First-principles data

Fe$_5$ZnO$_8$ (F$\bar{4}$3m, #216) was studied in DFT (PBEsol) (remark: not the ground state), where its volume of the unit cell (56 atoms) equals 525.9 Å³ and its volume per atom equals 9.392 Å³.
InBPSb (P3m1, #156) was studied in DFT-LDA, where its unit cell volume (Z = 1) equals 84.09 Å³ and its volume per atom equals 21.02 Å³.